crystal  space group  case  method  remark  result
AlCu₂Fe₄Hf₄In₃Rh₂  Fmm2, orthorhombic  under biaxial strain of -0.5% in the (001) plane  PBEsol+DMFT  -  largest screened d-shell local moment in the paramagnetic phase 0.845 μB; highest instantaneous on-site magnetic moment of the d electrons 1.846 μB; ratio of the quasiparticle effective mass to the band mass 1.903
lanthanum gadolinium oxide La₇GdO₁₂  I2₁2₁2₁, orthorhombic  -  r²SCAN  -  magnetic moment at the Gd site 6.86 μB
amorphous Al1O1.29N0.14 on AlGaAs2  -  -  r2SCAN with hybrid band edges  a learned potential made the glass; this method failed its lab check  conduction-band offset ΔEc (Al₁O₁.₂₉N₀.₁₄ relative to AlGaAs₂) 1.257 eV; valence-band offset ΔEv (hole barrier) 3.487 eV
alpha-Al₂O₃  R3̄c, rhombohedral  F_O-La_Al  HSE  the host may rearrange around F_O–La_Al(+3); shallow levels aren't counted  highest stable charge state 3 e
MgHfZr₂ intermetallic  P4/mmm, tetragonal  -  r²SCAN  -  elastic constant C11 148 GPa; elastic constant C12 35.0 GPa; elastic constant C13 60.4 GPa; elastic constant C33 85.1 GPa; elastic constant C44 60.7 GPa; elastic constant C66 26.4 GPa
La₂Au intermetallic  R3̄m, rhombohedral  -  revTPSS  -  electronic density of states near the Fermi level (within about 0.2 eV) 1.562 states/eV per atom; ⟨vF⟩ 2.610 10⁵ m/s
alpha-NaFeO2-type HfN₂Sr  R3̄m, rhombohedral  holes  r2SCAN+SOC  The undoped crystal's own electrons and holes change the coefficient by 10 μV/K or more up to 10¹⁸ per cm³ at 600 K and up to 10¹⁹ at 900 K, and the second set's often at heavier doping and lower temperature too. Those values, of which some even have their sign reversed, hang on the gap, and on giving electrons and holes the same relaxation time. r2SCAN usually makes a gap too narrow. HSE06 gives these bands a gap of 1.13 eV  Seebeck coefficient at 900 K and a carrier concentration of 1e+18 cm⁻³ -102 uV/K; Seebeck coefficient at 900 K and a carrier concentration of 1e+19 cm⁻³ 355 uV/K; Seebeck coefficient at 900 K and a carrier concentration of 1e+20 cm⁻³ 273 uV/K; Seebeck coefficient at 900 K and a carrier concentration of 1e+21 cm⁻³ 148 uV/K
F₂Na₄NiO₇P₂  Imma, orthorhombic  -  HSE  -  magnitude of the largest Ni magnetic moment within atomic spheres 1.73 μB
LaInF6  Fm-3m  (100) surface, ending in F over LaInF4, from the bulk band edges  r²SCAN  -  E_vac − E_CBM 3.90 eV
TaNb₁₅ intermetallic  Cmmm, orthorhombic  -  r²SCAN  -  G-modulus 26.0 GPa; elastic modulus 74.2 GPa; Poisson's ratio ν 0.43; calculated density 9.07 g/cc; bulk modulus −V(∂P/∂V) 177 GPa; universal anisotropy index A^U 3.1
La6Al2GeS14  P3  -  r²SCAN  -  average La Bader charge 1.96 e; average Al Bader charge 2.34 e; average Ge Bader charge 1.44 e; average S Bader charge -1.28 e
Hf₂PSe₂  R3̄m, rhombohedral  -  PBEsol+SOC  -  temperature coefficient of resistivity at 300 K 0.36 % per K; 77 K resistivity 7.1 μΩ·cm; lowest 8 nm nanowire resistivity among the three axes at 300 K 43 μΩ·cm; electronic mean free path λ at T = 300 K weighted by contribution to the current 5.9 nm; Drude relaxation time at 300 K 8.2 fs; electronic thermal conductivity from the Wiedemann–Franz law at 300 K 19 W/(m K)
Al₄CaCuPtSr  P1, triclinic  -  r²SCAN  -  calculated density 4.918 g/cc; mean NN distance 2.637 Å; lattice parameter a 8.342 Å; cell parameter along the b axis 8.350 Å; lattice parameter c 8.351 Å
As₂In₄NSb  Cm, monoclinic  -  r²SCAN  -  volume 26.6 Å³/atom
Pd3Cu3Zn2  Pmmm  -  r²SCAN  -  400–700 nm absorption cross section per volume of a sphere in water in the small-particle limit 20 μm²/μm³; 700–1350 nm absorption cross section per volume of a sphere in water in the small-particle limit 4.3 μm²/μm³
NiAs-type CrSe  P63/mmc  -  r²SCAN  -  mean Cr Bader volume 12.2 Å3; mean Se Bader volume 26.3 Å3
(010)-oriented Na₂O₈P₂V surface  P2₁/c, monoclinic  top layer O, then Na, from the bulk band edges  HSE  -  E_vac − E_CBM 2.65 eV
mercury beryllium telluride Hg₂BeTe₃  Cmc2₁, orthorhombic  -  r2SCAN+rVV10  -  me* 0.09 mₑ
rubidium mercury bismuth fluoride RbHgBiF₆  P312, trigonal  -  PET-MAD-S 1.6 (machine-learned potential)  -  elastic constant C44 8.83 GPa; Voigt-Reuss-Hill Poisson ratio ν_VRH 0.375; vL (polycrystal) 2.467 km/s; S-wave velocity of the polycrystalline material 1.104 km/s; Debye temperature from elastic wave velocities 133.8 K
Al–Ti–O glass (23 at.% Al, 14.1 at.% Ti and 62.8 at.% O)  -  -  r²SCAN  a learned potential made the glass  static relative permittivity 15.686
I₂Mg₂S  P3̄m1, trigonal  -  r2SCAN+rVV10  -  barrier height for layer gliding 1.01 meV/Å^2; sliding barrier ΔE_slide (larger value if there are two inequivalent gaps) 1.01 meV/Å^2
calcium cadmium arsenide Ca₂Cd₂As₃  C2/m, monoclinic  -  r²SCAN  -  dNN(As–As) 2.51 Å; shortest Cd–As distance 2.67 Å; shortest Ca–As distance 2.99 Å
H₄I₅U  I4, tetragonal  -  r2SCAN+rVV10  -  average U Bader charge 1.96 e; average H Bader charge -0.01 e; average I Bader charge -0.39 e
calcium titanium oxide Ca₂TiO₄  I4/mmm, tetragonal  -  HSE  -  computed Eg 3.44 eV
titanium niobium carbide Ti₃Nb₂C₄  C2/m, monoclinic  -  PET-OMat-S (machine-learned potential)  -  volume 11.7 Å³/atom
Cl₈H₂NaOs  C2/m, monoclinic  -  r2SCAN+rVV10  -  magnetization M 0.00 Bohr magnetons per atom
TiCrN2  P-3m1  In substituting for Cr (site 2 of 2), 1 in 12  GGA-PBEsol  not the ground state  electronic density of states near the Fermi level (within about 0.4 eV) 0.523 states/eV per atom; degree of spin polarisation around EF 32.70 %; total magnetization of the cell 26.22 μB; largest on-site spin moment 2.399 μB
Br₃CdClK₂  Immm, orthorhombic  -  r2SCAN+SOC  -  spin-splitting energy ΔE (VB) 0.00 meV; valence-band spin-splitting constant 0.00 eV Å; conduction-electron spin splitting 0.00 meV; spin-splitting coefficient αCB 0.00 eV Å
bismuth cobalt manganese oxide Bi₂CoMnO₆  C2/c, monoclinic  -  r2SCAN+U  -  hole effective density of states (Nv) at 300 K 1.9e+20 per cm³; spacing between the uppermost valence band and the next one of like spin 0.00 eV; energy spacing ΔE between the α- and β-spin valence-band tops 0.06 eV
lithium gadolinium oxide LiGdO₂  Pnma, orthorhombic  -  r²SCAN  -  Li-projected mean phonon frequency 410 cm^-1; Gd-projected mean phonon frequency 137 cm^-1; O-projected mean phonon frequency 375 cm^-1
rhombohedral NaScO₂(0001) on a tetragonal SrCu₂O₂(100) substrate  -  -  r2SCAN+rVV10 with HSE06 band edges  -  VBO (NaScO₂ − SrCu₂O₂) -2.17 eV; CBO (NaScO₂ − SrCu₂O₂) 0.52 eV
quartz (O₂Si)  P3₂21, trigonal  N_O-S_O  HSE  the host may rearrange around N_O–S_O(+2)  association energy (energy released on pairing) for (N_O–S_O)•• formed from N_O• + S_O• 1.64 eV